Mn1 Na1 O4 Rb2 (P2₁/m, #11); r2SCAN+U; isochoric heat capacity (50 K): 54.4 J/(mol K); isochoric heat capacity (100 K): 100.8 J/(mol K); isochoric heat capacity (200 K): 144.0 J/(mol K); isochoric heat capacity (298 K): 164.0 J/(mol K); isochoric heat capacity (600 K): 187.2 J/(mol K); isochoric heat capacity (1000 K): 195.2 J/(mol K)
Cu2MgSnTe4 (I-42m); r2SCAN+rVV10; isochoric heat capacity (50 K): 86.4 J/(mol K); isochoric heat capacity (100 K): 146.4 J/(mol K); isochoric heat capacity (200 K): 182.4 J/(mol K); isochoric heat capacity (298 K): 191.2 J/(mol K); isochoric heat capacity (600 K): 197.6 J/(mol K); isochoric heat capacity (1000 K): 199.2 J/(mol K)